Computed values

Q: What does r2SCAN give for NaSiH3 (space group R3m, No. 160)?
A: The bulk modulus B is 11 GPa.

Task: estimate the r2SCAN result for LuNiC (space group P42/mmc).
Answer: bulk modulus B 154 GPa